r²SCAN with HSE06 band edges predicts that the S_F defect in MgAu2F8 (P21/c) (site 4e at 0.43 0.7 0.28) has a number of unpaired electrons in the +1 charge state of 2, a number of unpaired electrons in the 0 charge state of 1 and a number of unpaired electrons in the -1 charge state of 0.00. r²SCAN+U gives MnGeTeO6 (P312) a 1D u_rms(Mn) at 298 K of 0.082 Å, a 1D u_rms(Ge) at 298 K of 0.063 Å, a 1D u_rms(Te) at 298 K of 0.058 Å and a 1D u_rms(O) at 298 K of 0.075 Å. DFT-r2SCAN gives the Ti6O2N(10-11) surface (P-31m) (Ti-terminated, with Ti beneath) an E_vac − E_F of 3.4 eV. DFT-r2SCAN gives the Th2Si3(10-10) surface (P6/mmm) (remark: on the first side of (10−10), next to Si and Th) a DFT-r2SCAN reaction barrier for H2 dissociation starting from the free molecule and clean surface of 0.17 eV, a kinetic barrier to dissociation of surface-bound H2 with the r2SCAN meta-GGA of 0.32 eV, a transition-state energy E_TS for dissociative adsorption of H2 (r²SCAN) of 0.17 eV and a r²SCAN co-adsorption energy of adjacent H2 fragments of -0.09 eV. r²SCAN+U+rVV10 gives cesium hexachloromolybdate(IV) (Fm-3m) a net spin moment of 0.2 μB/atom. DFT-r2SCAN gives Ti6Rh5Cu (Immm) a plasma frequency of 3.48 eV, a Fermi velocity v_F (rms) of 2.64 ×10⁵ m/s, a ρ_0λ product of 12.6 ×10⁻¹⁶ Ω m², a minimum plasma energy ħω_p of 2.79 eV, a Drude plasma energy (maximum over directions) of 4.45 eV and a resistivity × MFP along the best axis of 8.32 ×10⁻¹⁶ Ω m². HSE06 + spin-orbit coupling predicts that n-type carriers in MgZn3S4 (Pm) has a Seebeck coefficient α for a doping density of 1e+18/cm³ at 300 K of -298 μV K⁻¹, a Seebeck coefficient α for a doping density of 1e+19/cm³ at 300 K of -124 μV K⁻¹ and a Seebeck coefficient α for a doping density of 1e+20/cm³ at 300 K of -32 μV K⁻¹. DFT-r2SCAN gives Ba2Pd6AlB (R-3m) an electric field gradient V_zz at B of -0.01 ×10²¹ V/m². r²SCAN+U predicts that SrNiO3 (Pm-3m) has a spin polarization at the Fermi level of 100 %. DFT-r2SCAN predicts that the (100) surface of Y5Rh2O12 (C2/m) (ending in 2 Y over 2 O) has a local magnetic moment of the topmost Rh atoms of 0.64 μ_B. r²SCAN+rVV10 with HSE06 band edges gives a film of tetragonal BaSrTi2O6(100) [perovskite (110)] on cubic Mg2Si(110) a barrier height for holes going from BaSrTi2O6 to Mg2Si of -3.17 eV and a barrier height for electrons going from Mg2Si to BaSrTi2O6 of -0.399 eV. DFT-r2SCAN predicts that SrAuTeO6 (C2) has a hole effective mass along [010] of 15 m₀, an effective mass of holes at 19° to the a-axis of 23 m₀ and a hole mass 19° off the ab-plane normal of 48 m₀.